When AuYS₂ [R3̄m] is calculated with LDA, the conventional cell volume (hexagonal axes, Z = 3) is 298.2 Å³. We ran PET-OMAD-S+D3(BJ) (machine-learned potential) on Cl₃F [Cmc2₁] and found that its conventional cell volume is 361.4 Å³, its number of formula units Z is 4 and its volume per atom is 22.59 Å³. We ran r2SCAN+U on V₂CaO₄ [P1̄] and found that its conventional cell volume (14 atoms) is 166.6 Å³. We ran MACE-MPA-0 (machine-learned potential) on VNb₂Ti₂N₅ [R3m] and found that its conventional cell volume (hexagonal axes) is 296.9 Å³ and its number of atoms in the cell is 30. We ran r²SCAN on Ti₅B₆ [Cmmm] and found that its conventional cell volume is 220.2 Å³, its number of atoms in the cell is 22 and its volume per atom is 10.01 Å³. When SnTi₄Sb [I4mm] is calculated with r²SCAN, the conventional cell volume (Z = 2) is 228.5 Å³. When Co₆TiTa [P6̄m2] is calculated with GGA-PBE, the conventional cell volume is 93.96 Å³ and the number of formula units Z is 1. When Sn₅Se₆ [R3̄m] is calculated with optB86b-vdW, the conventional cell volume (hexagonal axes, 33 atoms) is 883.7 Å³. When InScO₃ [P2/m] is calculated with HSE06, the conventional cell volume (Z = 2) is 199.7 Å³ and the volume per atom is 19.97 Å³. When NbTiC [Imma] is calculated with r²SCAN, the conventional cell volume (Z = 8) is 327.1 Å³ and the volume per atom is 13.63 Å³. We ran GGA-PBEsol on Zn₂PbCs₂S₄ [C2/m] and found that its conventional cell volume is 481.3 Å³ and its number of atoms in the cell is 18. We ran HSE06 on SnAlAgS₄ [I4̄] and found that its conventional cell volume (Z = 2) is 342.8 Å³. When AgLiF₂ [P6₃/mmc] is calculated with GGA-PBEsol, the conventional cell volume (Z = 2) is 85.99 Å³. When NbW4 [R-3m] is calculated with r²SCAN, the conventional cell volume (hexagonal axes) is 243.6 Å³ and the number of formula units Z is 3. When MoRu₂ [C2/c] is calculated with PET-MAD-S 1.6 (machine-learned potential), the conventional cell volume (Z = 4) is 170.6 Å³. When GaMgAsTe [Pca2₁] is calculated with r2SCAN+rVV10, the conventional cell volume (Z = 4) is 437.1 Å³ and the volume per atom is 27.32 Å³. When ZnAuLaSb₂ [P3m1] is calculated with r²SCAN, the conventional cell volume (5 atoms) is 139.4 Å³. When PtF₃ [R3̄c] is calculated with AM05, the conventional cell volume (hexagonal axes, Z = 6) is 344.8 Å³. When Nb₃VC₂N₂ [P4/mmm] is calculated with PET-OMat-S (machine-learned potential), the conventional cell volume (8 atoms) is 86.12 Å³ and the volume per atom is 10.76 Å³. We ran r²SCAN on InAl3PAs3 [R3m] and found that its conventional cell volume (hexagonal axes) is 565.8 Å³ and its number of formula units Z is 3. We ran r²SCAN on Mo₂W₄VTa [P4̄m2] and found that its conventional cell volume is 125.8 Å³, its number of formula units Z is 1 and its volume per atom is 15.73 Å³. We ran vdW-DF3-opt2 on RbCsO [R3̄m] and found that its conventional cell volume (hexagonal axes, Z = 6) is 543.4 Å³. When ZrCoGa2 [I4mm] is calculated with r²SCAN, the conventional cell volume is 1211 Å³, the number of formula units Z is 20 and the volume per atom is 15.14 Å³. When mixed-valence perovskite AuCsI₃ is calculated with rev-vdW-DF2, the conventional cell volume is 813.2 Å³, the number of formula units Z is 4 and the volume per atom is 40.66 Å³. When Tl₂CaSiSe₄ [I4̄2m] is calculated with PET-OMat-S (machine-learned potential), the conventional cell volume is 466.9 Å³, the number of atoms in the cell is 16 and the volume per atom is 29.18 Å³. When NiCoFe [Pmm2] is calculated with GGA-PBE, the conventional cell volume (6 atoms) is 67.14 Å³ and the volume per atom is 11.19 Å³. We ran GFN1-xTB (tight binding) on Al₂GaIn₂P₅ [Cm] and found that its conventional cell volume (20 atoms) is 466.7 Å³. When D019 ZrNi3 [P63/mmc] is calculated with PET-OMat-S (machine-learned potential), the conventional cell volume (Z = 2) is 104.6 Å³. We ran r2SCAN+D4 on C₂N₂S₂ [C2] and found that its conventional cell volume (12 atoms) is 227.3 Å³. When CdSO4 [I-4] is calculated with MACE-MPA-0 (machine-learned potential), the conventional cell volume is 227.7 Å³ and the number of formula units Z is 2. When Sr₃BaO₄ [Cmmm] is calculated with MACE-MPA-0 (machine-learned potential), the conventional cell volume is 298.0 Å³ and the number of formula units Z is 2. When ZnNaBO₃ [C2/c] is calculated with HSE06, the conventional cell volume (24 atoms) is 244.1 Å³.